Computed values

Within PBEsol+DMFT, a TaCoNi(1 0 0) slab (I4mm, #107) (6.2 Å thick film) is found to have an electronic heat capacity coefficient γ of 12.225 mJ/(mol K²).

Within PBEsol+DMFT, Ta₂MoGa (P4/mmm, #123) is found to have an electronic heat capacity coefficient γ of 6.844 mJ/(mol K²).

Within PBEsol+DMFT, TiNi₄ (R3̄m, #166) is found to have an electronic heat capacity coefficient γ of 52.85 mJ/(mol K²).

Ti2ZrCo3 (P4/mmm) (on the lattice of Hf2ZrCo3) was studied in PBEsol+DMFT, where its electronic heat capacity coefficient γ equals 39.732 mJ/(mol K²).

Zr₃NbCN₃ (Amm2, #38) was studied in PBEsol+DMFT, where its electronic heat capacity coefficient γ equals 6.160 mJ/(mol K²).

Within PBEsol+DMFT, Ti₃Pt₁₂Cu (P4/mmm, #123) is found to have an electronic heat capacity coefficient γ of 26.70 mJ/(mol K²).

Within PBEsol+DMFT, La₂Rh₂Au (P4/mbm, #127) is found to have an electronic heat capacity coefficient γ of 8.105 mJ/(mol K²).

FeRhSi₂ (P4/mmm, #123) (lattice parameters set to FeCoSi₂ values) was studied in PBEsol+DMFT, where its electronic heat capacity coefficient γ equals 14.472 mJ/(mol K²).

Within PBEsol+DMFT, AlRu (P2₁/m, #11) (lattice parameters set to AlCu values) (remark: doubtful: a control may not isolate what it is meant to, or may not be quite as described) is found to have an electronic heat capacity coefficient γ of 4.456 mJ/(mol K²).

Nb₂Sn (I4/mmm, #139) was studied in PBEsol+DMFT, where its electronic heat capacity coefficient γ equals 3.864 mJ/(mol K²).

WCo₂GeSi₂ (P4mm, #99) was studied in PBEsol+DMFT, where its electronic heat capacity coefficient γ equals 10.434 mJ/(mol K²).

Sc₂FeRuCo₄C₂ (I4/mmm, #139) was studied in PBEsol+DMFT, where its electronic heat capacity coefficient γ equals 41.20 mJ/(mol K²).

a TaV₅W₆(0 0 1) slab (Immm, #71) (13.0 Å thick film) was studied in PBEsol+DMFT, where its electronic heat capacity coefficient γ equals 26.08 mJ/(mol K²).

Within PBEsol+DMFT, Ni₃Ge₄ (R3̄m, #166) is found to have an electronic heat capacity coefficient γ of 6.601 mJ/(mol K²).

TaNbCrRu (P4mm, #99) was studied in PBEsol+DMFT, where its electronic heat capacity coefficient γ equals 4.052 mJ/(mol K²).

The (001) surface of Ti5O2 (C2/c) (5.4 Å film) was studied in PBEsol+DMFT, where its electronic heat capacity coefficient γ equals 18.599 mJ/(mol K²).